Task: estimate the PBEsol+DMFT result for CrSrO$_{2}$ (space group P4/mmm) (in the SrCuO$_{2}$ lattice).
Answer: maximum dynamically screened moment of a d shell in the paramagnetic state 3.783 μB and maximum equal-time d-shell moment 3.863 μB

Task: estimate the DFT (r2SCAN) result for CaTe2O5 (space group P21/c).
Answer: bulk-to-shear modulus ratio 1.70, longitudinal sound velocity 3.52 km/s, shear sound velocity 2.02 km/s, Debye velocity 2.25 km/s, θ$_{D}$ 260 K and κ$_{ph}$,min 0.63 W/(m·K)

Q: What does DFT (r2SCAN) give for B19 VPt (space group Pmma) (at 300 K)?
A: The third-order force as a percentage of the second-order force for classical thermal displacements is 14, the four-phonon percentage of the total scattering rate of heat-carrying phonons is 6 and the coherences' conductivity κ$_{C}$ as a percentage of total lattice thermal conductivity is 0.00.

Task: estimate the r2SCAN+U+rVV10 result for VTiI$_{6}$ (space group P4$_{2}$/m).
Answer: max. atomic moment 2.55 μB, spontaneous magnetization 0.00 T and energy advantage of parallel spin alignment over the best alternative arrangement -11 meV per magnetic atom